compound	space group	functional	magnetic moment [μB per formula unit]
La12ZrCo7	R-3	r²SCAN	0.00
Cs3CrGe2O7	C2/c	r²SCAN	0.00